compound	symmetry	functional	n(0)	electronic dielectric constant	n(589 nm)	optical anisotropy Δn in the long-wavelength limit	birefringence at 589 nm	Abbe number
rhombohedral CuPO3	No. 148	r2SCAN shifted to the HSE06 gap	1.65	2.72	1.68	0.041	0.043	27